Computed values

When Ni5Cu (No. 123) is calculated with HSE12s (remark: doubtful: the cells may be in different spin or electronic states, so their differences needn't come from the stated change), the net moment is 4.97 μB/formula unit.

When Ca2CrO3I (No. 129) is calculated with PBEsol+SOC (remark: another spin order may be lower), the total spin moment is 3.00 μB per formula unit.

When Li4Bi2O5 (No. 2) is calculated with DFT-r2SCAN, the total spin moment is 0.00 μB/formula unit.

When Sr2Bi3F13 (No. 8) is calculated with DFT-PBE, the magnetic moment is 0.00 μB/formula unit.

We ran DFT (LDA) on RuCu5Pd3 (Imm2) (remark: another spin order may be lower) and found that its total magnetic moment per formula unit is 0.94 μB.

We ran r2SCAN+U on ZnCoFe4O8 (No. 160) and found that its net magnetic moment is 7.0 μB/formula unit.

We ran DFT-r2SCAN on TbTiTaN4 (No. 14) (remark: 4f moments left out) and found that its net magnetic moment per formula unit is 0.00 μB.

We ran DFT-r2SCAN on W2Co3Ge (No. 194) and found that its net magnetic moment is 0.00 μB/formula unit.

When BaCrPO6 (No. 149) is calculated with DFT-HSE06 (remark: another spin order may be lower), the net moment per formula unit is 1.00 μB.

When PbIn15Se8S16 (No. 6) is calculated with HSEsol, the net magnetic moment per formula unit is 0.00 μB.

We ran DFT-PBEsol on Fe2NCl (No. 5) (remark: another spin order may be lower) and found that its net moment is 3.30 μB per formula unit.

We ran DFT-PBEsol on MnCr2TiSe6 (No. 146) and found that its net moment is 1.03 μB per formula unit.

We ran AM05 on Fe3Co4Ge (No. 123) and found that its magnetic moment is 13.92 μB/formula unit.

We ran r2SCAN+rVV10 on RbNbTeO6 (No. 74) and found that its magnetic moment is 0.00 μB per formula unit.

When ScNbSe4 (No. 91) is calculated with r2SCAN+rVV10, the magnetic moment is 0.00 μB/formula unit.

When Eu2Au4AgSn3 (P-4m2) is calculated with DFT-HSE06 (remark: another spin order may be lower), the total spin moment is 14.09 μB per formula unit.

When Ti3CoB2 (No. 38) is calculated with DFT-r2SCAN, the total spin moment per formula unit is 0.82 μB.

We ran DFT-PBEsol on WPd7 (No. 139) and found that its net moment is 0.00 μB/formula unit.

We ran DFT-r2SCAN on niobium oxide phosphate (No. 14) and found that its total magnetic moment is 0.00 μB per formula unit.

When CdCoC2O6 (No. 148) is calculated with PBE+U (remark: another spin order may be lower), the net magnetic moment is 3.0 μB per formula unit.

When LaFe3Si2 (P6/mmm) is calculated with DFT-PBEsol (remark: other calculations of this phase find no net moment), the magnetic moment is 3.12 μB/formula unit.

When SbNiO3 (No. 146) is calculated with PBE+U, the total magnetic moment per formula unit is 0.00 μB.

We ran PBEsol+U on ErAu4 (No. 87) (remark: other calculations of this phase find no net moment) and found that its magnetic moment is 3.03 μB per formula unit.

We ran r2SCAN+U on Ba2CoB6O12 (No. 148) and found that its magnetic moment is 3.00 μB per formula unit.

We ran DFT-PBE on TaVRu2 (No. 123) and found that its total spin moment is 1.43 μB per formula unit.

We ran DFT-r2SCAN on Sr8O7 (Fm-3m) and found that its magnetic moment is 0.00 μB per formula unit.

When Sb3Se2 (No. 166) is calculated with r2SCAN+rVV10, the magnetic moment per formula unit is 0.00 μB.

We ran DFT-r2SCAN on MnFe5Si2 (P4/mmm) and found that its net moment is 0.00 μB/formula unit.

We ran DFT-r2SCAN on Ba2CoO3 (Immm) (remark: other calculations of this phase find no net moment) and found that its magnetic moment is 1.46 μB per formula unit.

We ran r2SCAN+U on manganese(III) orthophosphate (No. 82) and found that its magnetic moment is 0.00 μB per formula unit.

We ran DFT-r2SCAN on Rb2V4O7 (No. 162) (remark: another spin order may be lower) and found that its magnetic moment per formula unit is 8.01 μB.

We ran HSE06+D3 on sodium zinc arsenate (No. 173) and found that its net magnetic moment is 0.00 μB/formula unit.